Calculated properties

orthorhombic AuKS [Cmcm, #63] by DFT (LDA) => conventional cell volume (Z = 4) 297.9 Å³
trigonal CdO₂H₂ [P3̄m1, #164] by r2SCAN+rVV10 => unit cell volume (Z = 1) 48.50 Å³
InAl7As5P3 [R3m] by DFT-r2SCAN => unit cell volume (hexagonal axes) 1085 Å³, number of formula units Z 3
orthorhombic Mo₃WC₄ [Pmm2, #25] by TM => unit cell volume 82.46 Å³, number of atoms in the cell 8, volume per atom 10.31 Å³